We ran r²SCAN+rVV10 with HSE06 band edges on magnesium replacing scandium (Mg(Sc)) in Rb₂YScTe₄ [P2/m] (in the growth that favours it most) and found that its defect formation energy ΔHD,q (q = 0, EF = EV) is 1.00 eV and its defect formation energy ΔHD,q (q = -1, EF = EV) is 1.04 eV. When Li on Hg's site in Hg2GeO4 [Fddd] (in equilibrium with the phases into which the crystal would decompose) is calculated with r²SCAN+rVV10 with HSE06 band edges (remark: further charges may be stable), the defect formation energy ΔHD,q (q = 0, EF = EV) is 1.95 eV and the defect formation energy ΔHD,q (q = -1, EF = EV) is 2.81 eV. When fluorine replacing oxygen (F(O)) in SrO₂ [Pnma] (site 4c at 0.37 0.25 0.57, in equilibrium with the phases into which the crystal would decompose) is calculated with r²SCAN with HSE06 band edges (remark: further charges may be stable), the defect formation energy ΔHD,q (q = 0, EF = EV) is 0.75 eV and the defect formation energy ΔHD,q (q = -1, EF = EV) is 2.37 eV. When phosphorus replacing arsenic (P(As)) in Sr₃As₄ [Fdd2] (site 16b at 0.09 0.5 0.0, in the growth that favours it most) is calculated with r²SCAN+rVV10 with HSE06 band edges, the defect formation energy ΔHD,q (q = +2, EF = EV) is 0.46 eV and the defect formation energy ΔHD,q (q = 0, EF = EV) is 0.06 eV. We ran r²SCAN with HSE06 band edges on nitrogen replacing oxygen (N(O)) in NbO(AsO₄) [P4/n] (site 8g at 0.05 0.7 0.77, in the growth that favours it most) (remark: further charges may be stable) and found that its defect formation energy ΔHD,q (q = +3, EF = EV) is -1.85 eV, its defect formation energy ΔHD,q (q = +2, EF = EV) is 0.24 eV, its defect formation energy ΔHD,q (q = +1, EF = EV) is 3.16 eV, its defect formation energy ΔHD,q (q = 0, EF = EV) is 4.31 eV and its defect formation energy ΔHD,q (q = -1, EF = EV) is 6.55 eV. We ran r²SCAN with HSE06 band edges on a vacancy on the calcium sublattice (V(Ca)) in Ca₃Cu₂Zn₂As₄ [P-3m1] (site 2c at 0 0 0.27, in the growth that favours it most) and found that its defect formation energy ΔHD,q (q = 0, EF = EV) is 0.40 eV, its defect formation energy ΔHD,q (q = -1, EF = EV) is 0.41 eV and its defect formation energy ΔHD,q (q = -2, EF = EV) is 0.45 eV. We ran r²SCAN with HSE06 band edges on nickel replacing gallium (Ni(Ga)) in CaGa₂O₄ [Pna2₁] (site 4a at 0.15 0.24 0.35, in the growth that favours it most) (remark: further charges may be stable) and found that its defect formation energy ΔHD,q (q = +1, EF = EV) is -0.04 eV, its defect formation energy ΔHD,q (q = 0, EF = EV) is 1.15 eV, its defect formation energy ΔHD,q (q = -1, EF = EV) is 4.07 eV and its defect formation energy ΔHD,q (q = -2, EF = EV) is 9.28 eV. When nitrogen replacing selenium (N(Se)) in La₂CuGaSe₅ [Cmc2₁] (site 4a at 0 0.29 0.03, in the growth that favours it most) is calculated with r²SCAN+rVV10 with HSE06 band edges, the defect formation energy ΔHD,q (q = +2, EF = EV) is 3.04 eV, the defect formation energy ΔHD,q (q = +1, EF = EV) is 2.72 eV, the defect formation energy ΔHD,q (q = 0, EF = EV) is 2.40 eV and the defect formation energy ΔHD,q (q = -1, EF = EV) is 3.02 eV.